Calculated properties

La₂Ir₄GeAs₃ [P4̄m2]; DFT-r2SCAN; atomic volume: 18.6 Å3/atom
Ba₂Pt₃O₈ [C2/m]; DFT-r2SCAN; rigidity modulus: 33.1 GPa; tensile modulus: 90.7 GPa; Poisson coefficient: 0.37; ρ_calc: 8.22 g/cc; bulk modulus: 114 GPa; universal elastic anisotropy index: 1.3
FrPbBi [Imm2]; r2SCAN shifted to the HSE06 gap + SOC; n_a(589 nm): 3.37; refractive index at 589 nm for light polarized along b: 3.34; refractive index along the c axis at 589 nm: 3.47
m-zirconium oxide, Moᵢ defect; DFT-HSE06 (remark: further charges may be stable); zero-phonon line (ZPL) for hole capture at q = +2: 2.88 eV; structural relaxation energy after a defect of charge +2 captures a hole: 1.08 eV; emission peak energy for radiative hole capture in charge state +2: 1.81 eV; 300 K emission peak width (FWHM) for capture of a VBM hole by the +2 charge state: 0.67 eV